According to PBEsol, orthorhombic In$_{4}$NSb$_{3}$ (I222) (under 2 GPa) has a longest distance from Sb to its first shell of neighbours of 3.266 Å and a change in volume of -3.333 %.